Simulation summary

Within r2SCAN+SOC, SrMgSn₂Se₄ [#10] is found to have a VB spin splitting of 0.00 meV, a VB spin-splitting coefficient α of 0.00 eV Å, a conduction band spin-splitting energy of 0.00 meV and a coefficient α of the linear-in-k spin splitting in the conduction band of 0.00 eV Å.
Within r2SCAN with HSE06 band edges, Ti₂AlC on a zinc sulfide (110) substrate (remark: this method failed a lab check: a barrier's change between two contacts on one III–V crystal; this method failed a lab check: a barrier's change between two nitrides or other such compounds on Si or Ge) is found to have an n-SBH of 1.23 eV and a p-SBH of 2.13 eV.
Within DFT (r2SCAN), La2ZnIn3 [Cm] is found to have an elastic constant C44 of 45.7 GPa, an elastic constant C55 of 25.9 GPa, an elastic constant C66 of 46.2 GPa, an elastic constant C15 of 3.2 GPa, an elastic constant C25 of 3.1 GPa and an elastic constant C35 of 5.8 GPa.
Within DFT (r2SCAN), SrMo₂O₄(AsO₄)₂ [#14] is found to have a formation energy relative to the convex hull of 23 meV per atom, a cohesive energy of the solid of 5.09 eV atom⁻¹ and a ρ of 4.33 g/cm³.